Simulation summary

Compound & Symmetry & Case & Theory & Result & observed \\
\hline
Zr$_{3}$B$_{4}$ & Immm & - & DFT-r2SCAN & hydrostatic bulk modulus 197 GPa & - \\
Ba$_{3}$Sr$_{9}$Bi$_{4}$I$_{4}$Br$_{8}$ & P4/mmm & (101) surface plane & DFT-r2SCAN & surface energy 0.32 J/m2 & - \\
Ti$_{2}$In & Cmcm & -1.5% equibiaxial strain in (001) & DFT-r2SCAN & distance from In to its farthest first-shell neighbor 3.103 Å; strain perpendicular to the (001) plane 0.771 % & - \\
Cd3Zn3S2Se4 & P3m1 & +1.6% uniaxial strain along [1-100] & Stillinger-Weber (force field) & lowest zone-centre optic mode frequency (negative when imaginary) 36.11 cm-1 & - \\
AuTe3Y4 & Cmmm, no. 65 & - & r2SCAN+rVV10 & 450 nm reflectance 27 %; 550 nm reflectance 30 %; 633 nm reflectance 32 %; 650 nm reflectance 32 % & - \\
Sc$_{4}$RhGa$_{2}$Al & R$\bar{3}$m & - & DFT-r2SCAN & Drude plasma frequency 3.44 eV; r.m.s. Fermi speed 4.63 ×10⁵ m/s; product of electrical resistivity ρ and carrier mean free path λ 20.1 ×10⁻¹⁶ Ω m²; lowest Drude plasma frequency 3.42 eV; maximum plasma frequency 3.47 eV; ρ$_{0λ}$ along the best axis 19.6 ×10⁻¹⁶ Ω m² & - \\
Y2MgZrN & P4/mmm & - & DFT-r2SCAN & V$_{zz}$ at the Zr nucleus -20.3 ×10²¹ V/m²; electric field gradient asymmetry η at the zirconium nucleus 0.00; Zr NQCC (absolute value) 86.5 MHz; highest zero-field quadrupole resonance frequency of the Zr nuclei 25.9 MHz; V$_{zz}$ at the N nucleus -1.11 ×10²¹ V/m²; electric field gradient asymmetry η at the nitrogen nucleus 0.00 & - \\
Mg6Au5Zn & Immm & - & DFT-r2SCAN & absorption cross section per particle volume (C$_{abs}$/V) for a small sphere immersed in water, 400 to 700 nm 6.5 μm²/μm³; absorption cross section per particle volume (C$_{abs}$/V) for a small sphere immersed in water, 700 to 1350 nm 2.0 μm²/μm³ & - \\
MoSeI & F$\bar{4}$3m & - & DFT-r2SCAN & average partial charge on molybdenum by Bader partitioning 0.96 e; average partial charge on selenium by Bader partitioning -0.56 e; average partial charge on iodine by Bader partitioning -0.40 e & - \\
scandium(III) sulfide (Sc$_{2}$S$_{3}$) & P$\bar{1}$ & - & GW (G₀W₀@r2SCAN) & calculated band gap 2.71 eV & Sc2S3 (Fddd): band gap = 2.8 eV \\
CsK$_{4}$CuSb$_{2}$ & R$\bar{3}$m & - & r2SCAN+rVV10 & Cu NQCC (absolute value) 42.6 MHz; highest zero-field quadrupole resonance frequency of the Cu nuclei 21.3 MHz; V$_{zz}$ at the Sb nucleus 1.15 ×10²¹ V/m²; electric field gradient asymmetry η at the antimony nucleus 0.00; Sb NQCC (absolute value) 15.1 MHz; highest zero-field quadrupole resonance frequency of the Sb nuclei 4.52 MHz & - \\
GeVO4 & I41md & - & r2SCAN+U & incompressibility 259 GPa & - \\